crystal, symmetry, theory, result
tetragonal GaZn2CoLa, "P4/mmm, no. 123", r2SCAN meta-GGA, average Bader charge of La 1.41 e; average Bader charge of Co -0.61 e; average Bader charge of Zn -0.24 e; average Bader charge of Ga -0.32 e
tetragonal ZnPtIrZr, "I-4m2, no. 119", r2SCAN meta-GGA, average Bader charge of Zr 1.82 e; average Bader charge of Ir -1.10 e; average Bader charge of Pt -1.09 e; average Bader charge of Zn 0.37 e
triclinic V5MgO12, "P1, no. 1", r2SCAN+U, average Bader charge of Mg 1.76 e; average Bader charge of V 2.25 e; average Bader charge of O -1.09 e
monoclinic PbBaTl2Cl6, "P2_1/c, no. 14", r2SCAN+rVV10, average Bader charge of Tl 0.75 e; average Bader charge of Ba 1.61 e; average Bader charge of Pb 1.34 e; average Bader charge of Cl -0.74 e
Sr3Fe2PdO9, P-3m1, r2SCAN+U, average Bader charge of Sr 1.64 e; average Bader charge of Fe 1.96 e; average Bader charge of Pd 1.53 e; average Bader charge of O -1.15 e
tetragonal ordered Sr0.5Ca0.5SiP2, "I-4, no. 82", r2SCAN meta-GGA, average Bader charge of Sr 1.47 e; average Bader charge of Ca 1.49 e; average Bader charge of Si 2.09 e; average Bader charge of P -1.78 e
monoclinic MoGdCa2O6, "P2_1/c, no. 14", r2SCAN+U, average Bader charge of Ca 1.59 e; average Bader charge of Gd 2.12 e; average Bader charge of Mo 2.67 e; average Bader charge of O -1.33 e
Mg3Ag2Zn7, R-3m, r2SCAN meta-GGA, average Bader charge of Mg 1.55 e; average Bader charge of Ag -0.74 e; average Bader charge of Zn -0.46 e
orthorhombic ZnHfMg14, "Amm2, no. 38", r2SCAN meta-GGA, average Bader charge of Hf -4.87 e; average Bader charge of Zn -2.10 e
YMg3Zn4, P4/mmm, r2SCAN meta-GGA, average Bader charge of Y 1.43 e; average Bader charge of Mg 1.51 e; average Bader charge of Zn -1.49 e
cubic InLa3B, "Pm-3m, no. 221", r2SCAN meta-GGA, average Bader charge of La 1.20 e; average Bader charge of In -1.87 e; average Bader charge of B -1.72 e
Sr2AuGa3Sn4, P-4m2, r2SCAN meta-GGA, average Bader charge of Sr 1.44 e; average Bader charge of Au -1.06 e; average Bader charge of Ga -0.27 e; average Bader charge of Sn -0.26 e
monoclinic In5Ni2Zr2Hf2, "P2/m, no. 10", r2SCAN meta-GGA, average Bader charge of Hf 1.41 e; average Bader charge of Zr 1.28 e; average Bader charge of Ni -1.34 e; average Bader charge of In -0.54 e
MgCo2Cl6, C2/m, r2SCAN+U+rVV10, average Bader charge of Mg 1.74 e; average Bader charge of Co 1.24 e; average Bader charge of Cl -0.70 e
orthorhombic GaRuLa, "Pnma, no. 62", r2SCAN meta-GGA, average Bader charge of La 1.27 e; average Bader charge of Ru -1.17 e; average Bader charge of Ga -0.10 e
monoclinic Al11NiLa, "C2/m, no. 12", r2SCAN meta-GGA, average Bader charge of La 1.27 e; average Bader charge of Ni -2.04 e; average Bader charge of Al 0.07 e
orthorhombic SnNiCa, "Pnma, no. 62", r2SCAN meta-GGA, average Bader charge of Ca 1.35 e; average Bader charge of Ni -0.77 e; average Bader charge of Sn -0.58 e
monoclinic Ni3Sc4, "C2/m, no. 12", r2SCAN meta-GGA, average Bader charge of Sc 1.38 e; average Bader charge of Ni -1.84 e
ScNiCu4, F-43m, r2SCAN meta-GGA, average Bader charge of Sc 1.60 e; average Bader charge of Ni -0.33 e; average Bader charge of Cu -0.32 e
tetragonal CoRb2F4, "I4/mmm, no. 139", r2SCAN+U, average Bader charge of Rb 0.90 e; average Bader charge of Co 1.53 e; average Bader charge of F -0.83 e
Ba2ScMg2Bi4, C2/m, r2SCAN+rVV10, average Bader charge of Ba 1.27 e; average Bader charge of Sc 1.55 e; average Bader charge of Mg 1.50 e; average Bader charge of Bi -1.77 e
triclinic AgBi3O10P2, "P1, no. 1", r2SCAN meta-GGA, average Bader charge of Ag 0.71 e; average Bader charge of Bi 2.05 e; average Bader charge of P 3.86 e; average Bader charge of O -1.46 e
tetragonal GaZnMg2, "P4/mmm, no. 123", r2SCAN meta-GGA, average Bader charge of Mg 1.52 e; average Bader charge of Zn -1.35 e; average Bader charge of Ga -1.68 e
monoclinic AcY2K3Se6, "C2/m, no. 12", r2SCAN+rVV10, average Bader charge of K 0.80 e; average Bader charge of Y 1.98 e; average Bader charge of Ac 1.99 e; average Bader charge of Se -1.39 e
rhombohedral Bi, -, r2SCAN+rVV10, average Bader charge of Bi 0.00 e
monoclinic AuGeAs, "C2, no. 5", r2SCAN meta-GGA, average Bader charge of Au -0.36 e; average Bader charge of Ge 0.41 e; average Bader charge of As -0.05 e
Ga2Te3, Cm, r2SCAN+rVV10, average Bader charge of Ga 0.64 e; average Bader charge of Te -0.43 e
hexagonal K4Er(P3O9)2Cl·3H2O, "P6_3/m, no. 176", r2SCAN meta-GGA, average Bader charge of K 0.89 e; average Bader charge of Er 2.35 e; average Bader charge of H 0.63 e; average Bader charge of P 3.84 e; average Bader charge of O -1.52 e; average Bader charge of Cl -0.83 e
hexagonal GaIn2Mg3Ca3, "P-62m, no. 189", r2SCAN meta-GGA, average Bader charge of Ca 1.33 e; average Bader charge of Mg 1.22 e; average Bader charge of In -2.31 e; average Bader charge of Ga -3.00 e
cubic SnPt7, "Fm-3m, no. 225", r2SCAN meta-GGA, average Bader charge of Pt -0.18 e; average Bader charge of Sn 1.25 e
tetragonal PuPbAgCl6, "P4_2nm, no. 102", r2SCAN+U, average Bader charge of Ag 0.66 e; average Bader charge of Pb 1.37 e; average Bader charge of Pu 2.08 e; average Bader charge of Cl -0.68 e
orthorhombic Ta2CaLiO6F, "Imma, no. 74", r2SCAN meta-GGA, average Bader charge of Li 0.95 e; average Bader charge of Ca 1.68 e; average Bader charge of Ta 3.08 e; average Bader charge of O -1.32 e; average Bader charge of F -0.88 e